[r2SCAN+rVV10] AgHg₄SbTe₃ [P4̄3m, No. 215]: total magnetic moment = 0.00 μB per formula unit
[r2SCAN+U] Li₂CaUCl₈ [P1̄, No. 2]: total magnetic moment = 2.00 μB per formula unit
[r2SCAN+rVV10] K₂Hf₃Se₆ [C2/m, No. 12]: total magnetic moment = 0.00 μB per formula unit
[r2SCAN meta-GGA] KCaLaGd₂Y₂O₅Cl₆ [Cm, No. 8]: total magnetic moment = 0.00 μB per formula unit
[DFT (PBE)] V₉W₄As [P6₃/mmc, No. 194]: total magnetic moment = 0.00 μB per formula unit
[HSE06 hybrid DFT] orthorhombic yttrium orthocobaltite: total magnetic moment = 0.00 μB per formula unit
[r2SCANh] RbNaMg₂H₆ [P4/mmm, No. 123]: total magnetic moment = 0.00 μB per formula unit
[rVV10] CoCuCrS4 [P222] (remark: another spin order may be lower): total magnetic moment = 1.97 μB per formula unit